Calculated properties

At the r2SCAN level, CuSc3Mg3Ge2 (P-62m) shows a unit-cell volume (9 atoms) of 170.4 Å³.